DFT results

When hafnium cobalt selenide (Hf6CoSe2) (P-62m, hexagonal) (under uniaxial strain of +2.4% in the [1-100] direction) is calculated with rVV10, the DOS near EF (about ±0.2 eV) is 0.574 states/eV per atom, the total energy per atom referenced to zero strain is 4.780 meV atom⁻¹ and the uniaxial stress σ (positive in tension) is 3.253 GPa.

We ran HSE06 + SOC on conduction electrons in ordered Ga0.25Al0.75Sb (P-43m, cubic) and found that its Seebeck coefficient α for a doping density of 1e+18/cm³ at 300 K is -242 μV K⁻¹, its Seebeck coefficient α for a doping density of 1e+19/cm³ at 300 K is -88 μV K⁻¹ and its Seebeck coefficient α for a doping density of 1e+20/cm³ at 300 K is -40 μV K⁻¹.

When rubidium scandium titanium sulfide (Rb2Sc2TiS6) (C2/m, monoclinic) is calculated with r2SCAN+rVV10, the me* is 1.50 mₑ.

We ran DFT-HSE06 on barium aluminum oxide (Ba5Al6O14) (Cmc21, orthorhombic) and found that its volume per atom is 15.3 Å3/atom.